[DFT (r2SCAN)] In3Al3P2Sb4 (P3m1, No. 156): unit cell volume (12 atoms) = 348.8 Å³, volume per atom = 29.07 Å³